Task: estimate the r²SCAN result for Pd5AlSi (P4/mmm).
Answer: plasma energy (a) 5.0 eV and plasma energy (c) 5.6 eV

Q: What does PBEsol+SOC give for orthorhombic intermetallic Ca2NiPt2 (Immm, orthorhombic)?
A: The plasma energy is 3.0 eV, the root mean square Fermi speed is 0.43 ×10⁶ m/s, the states of both spins at Fermi level is 0.38 per eV per atom, the electron phonon coupling lambda is 0.12, the transport electron phonon coupling is 0.13 and the phonon energy below which half of the transport coupling lies is 13 meV.

Q: What does r²SCAN give for MgPdSn (F-43m)?
A: The plasma energy is 7.6 eV, the root mean square Fermi speed is 1.05 ×10⁶ m/s, the states of both spins at Fermi level is 0.42 per eV per atom, the electron phonon coupling lambda is 0.34, the transport electron phonon coupling is 0.33 and the phonon energy below which half of the transport coupling lies is 14 meV.

Q: What does GGA-PBEsol give for EuAg2Si2 (I4/mmm)?
A: The plasma energy (carriers by spin, each) is 2.6 eV, the states at Fermi level (carriers by spin, each) is 0.23 per eV per atom, the electron phonon coupling lambda (carriers by spin, each) is 0.13 and the transport electron phonon coupling (carriers by spin, each) is 0.15.

Q: What does r²SCAN give for LaIn2Ge (P4mm)?
A: The plasma energy is 3.7 eV, the root mean square Fermi speed is 0.68 ×10⁶ m/s, the coupling weighted logarithmic mean phonon energy is 11 meV, the coupling weighted root mean square phonon energy is 13 meV, the lambda times mean square phonon energy is 56 meV² and the phonon energy below which half of lambda lies is 12 meV.

Q: What does r²SCAN give for Sc2GaN (R-3m)?
A: The plasma energy (a) is 5.0 eV and the plasma energy (c) is 3.6 eV.

Q: What does PBEsol+SOC give for rhombohedral titanium telluride (TiTe2) (R-3m, rhombohedral)?
A: The plasma energy (a) is 4.1 eV and the plasma energy (c) is 1.2 eV.

Q: What does r²SCAN give for cubic copper titanium sulfide (CuTi4S8) (F-43m, cubic)?
A: The plasma energy is 2.1 eV, the root mean square Fermi speed is 0.27 ×10⁶ m/s, the states of both spins at Fermi level is 0.44 per eV per atom, the electron phonon coupling lambda is 0.50, the transport electron phonon coupling is 0.53 and the phonon energy below which half of the transport coupling lies is 24 meV.

Task: estimate the r²SCAN result for Mg2Rh4GaSn (P4/mmm).
Answer: plasma energy 4.5 eV, root mean square Fermi speed 0.70 ×10⁶ m/s, states of both spins at Fermi level 0.23 per eV per atom, electron phonon coupling lambda 0.07, transport electron phonon coupling 0.08 and phonon energy below which half of the transport coupling lies 18 meV

Task: estimate the GGA-PBEsol result for NaZn13-type Co13La.
Answer: plasma energy (carriers by spin, majority) 2.7 eV, states at Fermi level (carriers by spin, majority) 0.19 per eV per atom, electron phonon coupling lambda (carriers by spin, majority) 0.11, transport electron phonon coupling (carriers by spin, majority) 0.12, plasma energy (carriers by spin, minority) 1.5 eV and states at Fermi level (carriers by spin, minority) 1.10 per eV per atom

Q: What does r²SCAN give for omega-phase Zr?
A: The plasma energy (a) is 4.0 eV and the plasma energy (c) is 4.0 eV.

Q: What does r²SCAN give for orthorhombic intermetallic NbRu6Al5 (Immm, orthorhombic)?
A: The plasma energy is 4.2 eV, the root mean square Fermi speed is 0.38 ×10⁶ m/s, the coupling weighted logarithmic mean phonon energy is 22 meV, the coupling weighted root mean square phonon energy is 25 meV, the lambda times mean square phonon energy is 180 meV² and the phonon energy below which half of lambda lies is 21 meV.

Task: estimate the r²SCAN result for orthorhombic Ge2SSc3 (Immm, orthorhombic).
Answer: plasma energy (a) 4.5 eV, plasma energy (b) 3.7 eV and plasma energy (c) 2.9 eV

Task: estimate the r²SCAN result for NbNiP2 (Pnma).
Answer: plasma energy 2.7 eV, root mean square Fermi speed 0.37 ×10⁶ m/s, states of both spins at Fermi level 0.29 per eV per atom, electron phonon coupling lambda 0.28, transport electron phonon coupling 0.28 and phonon energy below which half of the transport coupling lies 24 meV

Q: What does PBEsol+SOC give for ε-Cu3Sn (Pmmn, orthorhombic)?
A: The plasma energy is 7.3 eV, the root mean square Fermi speed is 1.05 ×10⁶ m/s, the states of both spins at Fermi level is 0.26 per eV per atom, the electron phonon coupling lambda is 0.27, the transport electron phonon coupling is 0.28 and the phonon energy below which half of the transport coupling lies is 13 meV.

Q: What does r²SCAN give for HoPtSi (Pnma)?
A: The plasma energy is 4.2 eV, the root mean square Fermi speed is 0.56 ×10⁶ m/s, the coupling weighted logarithmic mean phonon energy is 13 meV, the coupling weighted root mean square phonon energy is 18 meV, the lambda times mean square phonon energy is 150 meV² and the phonon energy below which half of lambda lies is 12 meV.